First-principles data

According to DFT-r2SCAN, FeZn$_{2}$H$_{6}$ (Fm$\bar{3}$m) has a cell volume V (36 atoms) of 239.4 Å³.
At the DFT-PBEsol level, CsCdBr$_{3}$ (P6$_{3}$/mmc) shows a cell volume V of 337.1 Å³ and a number of atoms in the cell of 10.
At the PBE+D3(BJ) level, HfSTe (P2$_{1}$/m) shows a cell volume V (Z = 2) of 157.3 Å³ and a volume per atom of 26.22 Å³.
At the DFT-PBE level, ZrGeO$_{4}$ (Cmmm) shows a cell volume V (12 atoms) of 137.7 Å³.